r2SCAN meta-GGA predicts that Pd$_{6}$InSb [P$\bar{6}$m2, hexagonal] has a density of states N(E) averaged over approximately E$_{F}$ ± 0.4 eV of 0.420 states/eV per atom.
DFT (PBEsol) gives Mo6AgSe8 [R-3] a density of states N(E) averaged over approximately E$_{F}$ ± 0.4 eV of 0.589 states/eV per atom.
DFT-LDA predicts that Ir$_{3}$PtNi$_{4}$Si$_{8}$ [Pm, monoclinic] has a density of states N(E) averaged over approximately E$_{F}$ ± 0.4 eV of 0.253 states/eV per atom.
LDA (VWN) gives ZrRhGa [P$\bar{6}$2m, hexagonal] (remark: doubtful: the cell's symmetry or starting geometry may have kept it from a lower structure) a density of states N(E) averaged over approximately E$_{F}$ ± 0.4 eV of 0.592 states/eV per atom.
r2SCAN-L gives LuScNb$_{2}$Si$_{2}$ [P4mm, tetragonal] a density of states N(E) averaged over approximately E$_{F}$ ± 0.4 eV of 0.748 states/eV per atom.
HSE06 hybrid DFT predicts that Ga substituting for Si in Ba3Ge2Si2 [Immm] (1 in 10) has a density of states N(E) averaged over approximately E$_{F}$ ± 0.4 eV of 0.419 states/eV per atom.
vdW-DF-cx predicts that AlGaSnBi$_{2}$ [P4/nmm, tetragonal] (1 + 1 superlattice) has a density of states N(E) averaged over approximately E$_{F}$ ± 0.4 eV of 0.550 states/eV per atom.
r2SCAN+rVV10 predicts that Fe$_{2}$As [P4/nmm, tetragonal] has a density of states N(E) averaged over approximately E$_{F}$ ± 0.4 eV of 0.569 states/eV per atom, an electron spin polarization in an energy window around E$_{F}$ of -35.92 % and a highest spin magnetic moment among all atomic sites of 2.959 μ_B. In the lab, Fe2As (P4/nmm) shows an ordered moment of 1.28 μB (Cu2Sb type, for Fe, M(I) site).
rev-vdW-DF2 predicts that LiMgPdSn [P4$_{2}$22, tetragonal] has a density of states N(E) averaged over approximately E$_{F}$ ± 0.4 eV of 0.283 states/eV per atom.
r2SCAN meta-GGA gives Ti5Co4Pd [P4/mmm] a density of states N(E) averaged over approximately E$_{F}$ ± 0.4 eV of 0.755 states/eV per atom, an electron spin polarization in an energy window around E$_{F}$ of 46.56 % and a highest spin magnetic moment among all atomic sites of 1.235 μ_B.
AM05+U gives EuRuIrGe$_{2}$ [F222, orthorhombic] a density of states N(E) averaged over approximately E$_{F}$ ± 0.4 eV of 0.496 states/eV per atom, an electron spin polarization in an energy window around E$_{F}$ of 13.72 % and a highest spin magnetic moment among all atomic sites of 6.713 μ_B.
r2SCAN meta-GGA gives HfZr$_{5}$Al$_{2}$N$_{2}$ [Amm2, orthorhombic] a density of states N(E) averaged over approximately E$_{F}$ ± 0.4 eV of 0.534 states/eV per atom, a Voigt–Reuss–Hill shear modulus of 98.37 GPa, an E$_{VRH}$ of 241.6 GPa, a mixing energy relative to Hf$_{3}$AlN and Zr$_{3}$AlN in the Cmcm structure of 1.171 meV per atom, an isotropic Poisson ratio (VRH) of 0.228 and a polycrystalline longitudinal elastic wave velocity v$_{l}$ of 6.383 km s⁻¹.
r2SCAN meta-GGA gives MnFeAl [Fmm2, orthorhombic] (remark: doubtful: it relaxed to a cell whose proportions differ from the given one's by over 8%) a density of states N(E) averaged over approximately E$_{F}$ ± 0.4 eV of 0.682 states/eV per atom, an electron spin polarization in an energy window around E$_{F}$ of -13.60 %, a highest spin magnetic moment among all atomic sites of 2.789 μ_B and a mixing energy relative to Mn$_{2}$Al and Fe$_{2}$Al in the I4/mmm structure of -6.237 meV per atom.
r2SCAN meta-GGA gives the point defect Ni$_{Zn}$ (14-fold site) in Pd$_{4}$Zn$_{2}$GaSn [P4/mmm, tetragonal] (1 in 8) a density of states N(E) averaged over approximately E$_{F}$ ± 0.4 eV of 0.396 states/eV per atom.
r2SCAN meta-GGA predicts that LaRh [P2$_{1}$/m, monoclinic] has a density of states N(E) averaged over approximately E$_{F}$ ± 0.4 eV of 0.460 states/eV per atom.
r2SCAN+rVV10 predicts that Au substituting for Zn in Zn2SbNi3O8 [R-3m] (1 in 4) (remark: not the ground state) has a density of states N(E) averaged over approximately E$_{F}$ ± 0.4 eV of 0.260 states/eV per atom, an electron spin polarization in an energy window around E$_{F}$ of 89.19 %, a net spin magnetisation per cell of 9 μ_B and a highest spin magnetic moment among all atomic sites of 1.437 μ_B.
r2SCAN meta-GGA predicts that the neutral point defect Ta$_{Sb}$ in Ta$_{5}$Sb$_{4}$ [I4/m, tetragonal] (27-atom cell) has a density of states N(E) averaged over approximately E$_{F}$ ± 0.4 eV of 0.473 states/eV per atom.
HSE06 hybrid DFT predicts that the neutral point defect V$_{S}$ (site 3 of 3) in Pt$_{2}$S$_{3}$ [R$\bar{3}$m, rhombohedral] (40-atom cell) (remark: doubtful: the average over energy may be far from the value at the Fermi level itself, and can even change the other way) has a density of states N(E) averaged over approximately E$_{F}$ ± 0.4 eV of 0.110 states/eV per atom.
DFT (PBEsol) predicts that Fe3Pd2Ni [Imma] has a density of states N(E) averaged over approximately E$_{F}$ ± 0.4 eV of 0.731 states/eV per atom, an electron spin polarization in an energy window around E$_{F}$ of -51.12 % and a highest spin magnetic moment among all atomic sites of 2.889 μ_B.
DFT (PBEsol) gives the neutral point defect V$_{Ba}$ in BaIr [P6$_{3}$/mmc, hexagonal] (32-atom cell) (remark: doubtful) a density of states N(E) averaged over approximately E$_{F}$ ± 0.4 eV of 0.639 states/eV per atom.
r2SCAN+SOC predicts that the neutral point defect V$_{Cu}$ (site 3 of 3) in Sr$_{2}$Cu$_{4}$GeAs$_{3}$ [P$\bar{4}$m2, tetragonal] (30-atom cell) has a density of states N(E) averaged over approximately E$_{F}$ ± 0.4 eV of 0.331 states/eV per atom.
HSE06 hybrid DFT gives the neutral point defect V$_{Cu}$ in Ca$_{3}$Pt$_{3}$Cu [Cmcm, orthorhombic] (42-atom cell) a density of states N(E) averaged over approximately E$_{F}$ ± 0.4 eV of 0.302 states/eV per atom.
HISS predicts that the point defect Fe$_{V}$ (next to 8 V) in V$_{8}$Rh [I4/mmm, tetragonal] (1 in 24) has a density of states N(E) averaged over approximately E$_{F}$ ± 0.4 eV of 0.662 states/eV per atom.
DFT (PBEsol) predicts that Ti2Mn3Si [P63/mmc] has a density of states N(E) averaged over approximately E$_{F}$ ± 0.4 eV of 1.146 states/eV per atom.
r2SCAN meta-GGA gives Sc$_{6}$SiGeC$_{2}$ [Fm$\bar{3}$m, cubic] a density of states N(E) averaged over approximately E$_{F}$ ± 0.4 eV of 0.427 states/eV per atom, an ω$_{max}$(Γ) of the simulation cell of 583.5 cm^-1 and a mixing energy relative to Sc$_{3}$SiC and Sc$_{3}$GeC in the Pm$\bar{3}$m structure of -0.015 meV per atom.
HSE06 hybrid DFT gives tetragonal Nb$_{5}$Ge$_{3}$ a density of states N(E) averaged over approximately E$_{F}$ ± 0.4 eV of 0.346 states/eV per atom.
r2SCAN meta-GGA predicts that ZrTiSi [P31m, trigonal] has a density of states N(E) averaged over approximately E$_{F}$ ± 0.4 eV of 0.684 states/eV per atom.
WC gives TiRuSi [Pnma, orthorhombic] a density of states N(E) averaged over approximately E$_{F}$ ± 0.4 eV of 0.578 states/eV per atom.
r2SCAN meta-GGA gives Zr8Rh2FeNi [P422] (1 + 1 superlattice) a density of states N(E) averaged over approximately E$_{F}$ ± 0.4 eV of 1.150 states/eV per atom.
DFT (PBEsol) predicts that the point defect Nb$_{Zr}$ in Zr$_{2}$N$_{2}$Te [P$\bar{3}$m1, trigonal] (1 in 12) has a density of states N(E) averaged over approximately E$_{F}$ ± 0.4 eV of 0.167 states/eV per atom.
HSE06+D3(BJ) gives the point defect Al$_{Sn}$ in NbSnS$_{2}$Se$_{2}$ [P$\bar{3}$m1, trigonal] (1 in 4) a density of states N(E) averaged over approximately E$_{F}$ ± 0.4 eV of 0.239 states/eV per atom.
DFT (PBEsol) predicts that Nb$_{2}$V$_{2}$PdIn [Cmm2, orthorhombic] (2 + 2 superlattice) has a density of states N(E) averaged over approximately E$_{F}$ ± 0.4 eV of 0.825 states/eV per atom.